Calculated properties

formula	symmetry	system	theory	remark	result	experiment
monoclinic Rb2MoO4	-	-	r2SCAN+rVV10	-	formation energy -2.30 eV per atom	formation enthalpy = -1493.7 kJ/mol
Hg2ZnS3	Cmc2_1	antisite S on the Hg sublattice	r2SCAN with HSE06 band edges	further charges may be stable	zero phonon line (electron capture at charge +1) 0.71 eV; relaxation energy (electron capture at charge +1) 0.43 eV; mean phonon energy (electron capture at charge +1) 20 meV; classical barrier to nonradiative capture (electron capture at charge +1) 0.05 eV	-
CdI2-type MgI2	P-3m1	holes	r2SCAN with spin–orbit coupling	-	Seebeck coefficient at 900 K (doping 1e+18 per cm³) 728 μV/K; Seebeck coefficient at 900 K (doping 1e+19 per cm³) 530 μV/K; Seebeck coefficient at 900 K (doping 1e+20 per cm³) 334 μV/K; Seebeck coefficient at 900 K (doping 1e+21 per cm³) 152 μV/K	-
In2AlP3	I-4m2	-	r²SCAN	-	largest shear thickness coupling k2 0.0 %; largest clamped film e31f 0.03 C/m²; largest harvesting figure 0 GPa	-